DFT (r2SCAN) predicts that the (110) surface plane of tau-Nb₂Co₂₁B₆ (top layer Nb₂Co₇B₂, then Co) has an electron work function of 4.62 eV.

DFT (r2SCAN) gives BiRuS [P21/c] a density-of-states mass of conduction electrons of 1.7 m_0, a conduction-band effective DOS at 300 K of 5.4e+19 per cm³, an energy difference between the first and second conduction bands of 0.00 eV, an effective mass of holes of 0.75 m_0, a hole DOS effective mass of 0.80 m_0 and a VB effective density of states at 300 K of 1.8e+19 per cm³.